Simulation summary

With r²SCAN, we obtain for Ir₂SnZr (space group P6₃/mmc) a Fermi-level density of states of 0.61 per eV per atom.
With r²SCAN, we obtain for CaMg₉Rh₂ (space group I4₁/amd) an unscreened Drude ħω_p of 3.40 eV, a minimum principal-axis bare plasma energy ħω_p,min of 3.21 eV, a lowest plasmon energy of 10.84 eV, a −ε1/ε2 at 633 nm of 0.83, a solar absorptance of an opaque sample of 26 % and a visible light transmission (VLT) through a 10 nm film of 29 %.
Calculations on Ga₃InSr₃ (space group C2/m) with r²SCAN yield a zz component of the In electric-field-gradient tensor in its principal axis system of -2.86 ×10²¹ V/m², an EFG asymmetry (In) of 0.66, an unsigned quadrupole coupling constant (QCC) of In of 53.3 MHz and a frequency of the uppermost In NQR line of 8.57 MHz.
Calculations on a neutral Ge vacancy defect (next to 8 Ni) in CoGe₄Ni₆ (space group P3m1) (33-atom host supercell, chemical potentials taken from the elemental phases) with r²SCAN yield an energy of formation of 2.58 eV.
Calculations on D023-ZrGa3 (space group I4/mmm) with r²SCAN yield a bulk resistivity at room temperature of 13.0 μΩ cm.
Calculations on CuScSe₃Sr (space group P2₁/m) with r2SCAN with spin–orbit coupling (remark: The undoped crystal's own electrons and holes change the coefficient by 10 μV/K or more up to 10¹⁸ per cm³ at 600 K and up to 10¹⁹ at 900 K, and the second set's often at heavier doping and lower temperature too. Those values, of which some even have their sign reversed, hang on the gap, and on giving electrons and holes the same relaxation time. r2SCAN usually makes a gap too narrow. HSE06 gives these bands a gap of 1.27 eV) yield an intrinsic thermopower at 300 K with a scattering rate proportional to the density of states of -585 uV/K, an intrinsic thermopower at 600 K with a scattering rate proportional to the density of states of -389 uV/K and an intrinsic thermopower at 900 K with a scattering rate proportional to the density of states of -283 uV/K.
With r²SCAN, we obtain for ScHf2Zr4 (space group R-3m) an imaginary part of the dielectric constant due to interband transitions at 3 eV of 15 and an imaginary part of the dielectric constant due to interband transitions at 5 eV of 7.4.
Calculations on AgCuSi₂Sr (space group I4̄m2) with r²SCAN yield a ħω_p of 5.54 eV, a vF,rms of 8.46 ×10⁵ m/s, an interconnect figure of merit ρλ of 13.8 ×10⁻¹⁶ Ω m², a lowest Drude plasma frequency of 5.19 eV, a Drude plasma energy (maximum over directions) of 6.19 eV and a ρλ product along the best axis of 11.1 ×10⁻¹⁶ Ω m².
Calculations on Te₄Ti (space group P4/mcc) with PBEsol yield a D(E) averaged from about 0.2 eV below to about 0.2 eV above EF of 0.265 states/eV per atom, a G_VRH of 22.86 GPa, a Hill-averaged Young's modulus of 56.75 GPa, an elastic constant C11 of 88.38 GPa, an elastic constant C12 of 16.02 GPa and an elastic constant C13 of 22.83 GPa.
Calculations on CaSi₄Sr (space group I4̄m2) with PET-OMat-S (machine-learned potential) yield a mean atomic volume of 22.0 Å³ per atom.
With r2SCAN+U, we obtain for AgCu₂F₄ (space group C2/c) an average QTAIM atomic volume of Ag of 17.9 Å3, an average QTAIM atomic volume of Cu of 10.8 Å3 and an average QTAIM atomic volume of F of 11.8 Å3.
With r²SCAN, we obtain for FeMnNbTi (space group P4mm) a resistivity–mean free path product along the worst axis of 31.2 ×10⁻¹⁶ Ω m².
With PBEsol, we obtain for AlPPb (space group P3m1) a D(E) averaged from about 0.2 eV below to about 0.2 eV above EF of 0.429 states/eV per atom.
With HSE06, we obtain for Ca₃N₄W (space group Pmn2₁) a calculated Eg^dir of 3.87 eV, a calculated fundamental gap including spin–orbit effects of 3.87 eV and a calculated lowest direct energy gap with spin–orbit effects of 3.87 eV.
With PET-OMat-S (machine-learned potential), we obtain for CsH₄MgRb (space group Cmcm) a B0 of 17 GPa.
With r2SCAN+U, we obtain for Sr3InCrO6 (space group R-3c) (at 300 K) an a-axis lattice thermal conductivity of 4.6 W m⁻¹ K⁻¹, a phonon thermal conductivity along b of 4.6 W m⁻¹ K⁻¹ and a lattice part of the thermal conductivity along c of 7.7 W m⁻¹ K⁻¹.
Calculations on a Si dopant on a N site (6-fold site) in wurtsalt N₂ZnZr (1/18 substitution) with r²SCAN yield a substitution energy of 4.27 eV.
Calculations on LiMnSb (space group P4/nmm) with r²SCAN yield an asymptotic Curie temperature of -1530 K.
Calculations on the (0001) CsLa₂Te₅Y₂ surface (space group R3̄m) with r2SCAN+rVV10 yield an E_vac − EF of 1.65 eV.
Calculations on AgCdCuSnTe₄ (space group I4̄) with PBEsol yield a minimum optical phonon frequency ω_min at the Γ point (imaginary modes negative) of 33.36 cm^-1.
Calculations on CoNiO₆Y₂ (space group R3̄) with r2SCAN+U shifted to the HSE06 gap yield a static refractive index n(0) of 2.72, an electronic part of the relative permittivity (εel) of 7.39, a n at 589 nm of 3.88, a birefringence in the long-wavelength limit of 0.052, a Δn(589 nm) of 0.051 and a direct optical absorption onset E_onset at 1 μm⁻¹ of 2.08 eV.
Calculations on Ni₃Pd₂Se₈ (space group C2/m) with r²SCAN yield a Ni 3d PDOS at EF (states/eV/Ni atom) of 0.47, a Pd 4d PDOS at EF (states/eV/Pd atom) of 0.47 and a Se 4p PDOS at EF (states/eV/Se atom) of 0.45.
Calculations on benitoite-type BaO₉Si₃Ti (T = 600 K) with r²SCAN yield a median mean free path Λ of thermal energy carriers of 2.6 nm, a median speed of heat-carrying phonons of 2.6 km/s and a median phonon lifetime (heat-carrying modes) of 1.3 ps.
Calculations on Ru₄ScZr₃ (space group Pmmm) with r²SCAN yield an average imaginary part of the interband relative permittivity (800–2500 nm) of 19.
With r2SCAN+rVV10 with HSE06 band edges, we obtain for Fm-3m Al(110) on Pmc21 AlGaN2(100) [wurtzite (11-20)], fit 3 (remark: this method failed a lab check: a barrier's change between two metals on one substrate) an n-type barrier height of 1.74 eV and a p-type barrier height of 2.65 eV.
With r²SCAN, we obtain for MgInGa (space group P-62m) an unsigned quadrupole coupling constant (QCC) of In of 66.1 MHz and a frequency of the uppermost In NQR line of 10.5 MHz.
With r2SCAN with spin–orbit coupling, we obtain for F₆InTiV (space group C2/c) an orbital moment μL of Ti for spins parallel to [−0.63 0 1] of -0.006 Bohr magnetons, an orbital moment μL of V for spins parallel to [−0.63 0 1] of -0.028 Bohr magnetons, an orbital moment μL of Ti for spins parallel to [1 0 0.14] of -0.020 Bohr magnetons and an orbital moment μL of V for spins parallel to [1 0 0.14] of -0.027 Bohr magnetons.
Calculations on Ba4Y2Cu5PdO14 (space group Pmmm) with HSE06 yield a largest absolute integrated magnetization in any Cu atomic sphere of 0.69 Bohr magnetons, a largest absolute integrated magnetization in any Pd atomic sphere of 0.39 Bohr magnetons and a largest absolute integrated magnetization in any O atomic sphere of 0.27 Bohr magnetons.
With r2SCAN+rVV10, we obtain for As₂Ge (space group Pbam) an energy above the convex hull of 0.0 meV per atom, a cohesive energy (E_coh) of 3.45 eV/atom and a mass per unit volume of 5.13 g/cm^3.
Calculations on AlMnZr₂ (space group P4/mmm) with r²SCAN yield a zz component of the Zr electric-field-gradient tensor in its principal axis system of 1.44 ×10²¹ V/m², an EFG asymmetry (Zr) of 0.00, an unsigned quadrupole coupling constant (QCC) of Zr of 6.14 MHz, a frequency of the uppermost Zr NQR line of 1.84 MHz, a zz component of the Mn electric-field-gradient tensor in its principal axis system of -1.42 ×10²¹ V/m² and an EFG asymmetry (Mn) of 0.00.
Calculations on PdCuIn4 (space group P4/mmm) with r²SCAN yield a Fermi-level density of states of 0.34 per eV per atom.
Calculations on SrNi2Zn (space group R3m) with r²SCAN yield an unscreened Drude ħω_p of 4.23 eV, a minimum principal-axis bare plasma energy ħω_p,min of 2.44 eV, a lowest plasmon energy of 6.07 eV, a −ε1/ε2 at 633 nm of 0.01, a solar absorptance of an opaque sample of 44 % and a visible light transmission (VLT) through a 10 nm film of 29 %.